Calculated properties

ordered La3IrTe0.5Se1.5 [C2/m] / r2SCAN+rVV10 / real part of the relative permittivity at 633 nm: 6.7 / imaginary part of the dielectric function at 633 nm: 3.2
LaCu4Al6 [P-6m2] / r²SCAN / real part of the relative permittivity at 633 nm: -9.8 / imaginary part of the dielectric function at 633 nm: 32
Hf6C3O2N [C2/m] / r²SCAN / real part of the relative permittivity at 633 nm: -8.4 / imaginary part of the dielectric function at 633 nm: 10
HfSi2 [Fddd] / r²SCAN / real part of the relative permittivity at 633 nm: 6.8 / imaginary part of the dielectric function at 633 nm: 22
Y3RhPt2AlSn2 [Amm2] / r²SCAN / real part of the relative permittivity at 633 nm: 9.7 / imaginary part of the dielectric function at 633 nm: 18
RuBaAsF [P4/nmm] / r²SCAN / real part of the relative permittivity at 633 nm: 11 / imaginary part of the dielectric function at 633 nm: 20
Zr3Te4 [C2/m] / r2SCAN+rVV10 / real part of the relative permittivity at 633 nm: 6.9 / imaginary part of the dielectric function at 633 nm: 7.0
Sn2Mg5Ge2 [Cmce] / r²SCAN / real part of the relative permittivity at 633 nm: -2.4 / imaginary part of the dielectric function at 633 nm: 36
BiPd6Ce [P4/mmm] / r²SCAN / real part of the relative permittivity at 633 nm: 6.7 / imaginary part of the dielectric function at 633 nm: 20
RuSc6As2 [P-62m] / r²SCAN / real part of the relative permittivity at 633 nm: -0.08 / imaginary part of the dielectric function at 633 nm: 11
PtNi3 [P4/mmm] / r²SCAN / real part of the relative permittivity at 633 nm: -17 / imaginary part of the dielectric function at 633 nm: 21
Eu3InP3 [Pnma] / r2SCAN+rVV10 / real part of the relative permittivity at 633 nm: 9.7 / imaginary part of the dielectric function at 633 nm: 3.3
Al2Au2Sm [P4/nmm] / r²SCAN / real part of the relative permittivity at 633 nm: -5.0 / imaginary part of the dielectric function at 633 nm: 11
SrLa4Sb5 [Immm] / r2SCAN+rVV10 / real part of the relative permittivity at 633 nm: 5.7 / imaginary part of the dielectric function at 633 nm: 7.2
Bi2ZnAgBa [I-4m2] / r2SCAN+rVV10 / real part of the relative permittivity at 633 nm: 7.2 / imaginary part of the dielectric function at 633 nm: 12
Ir2Rh3Mo4 [C2/m] / r²SCAN / real part of the relative permittivity at 633 nm: -7.2 / imaginary part of the dielectric function at 633 nm: 43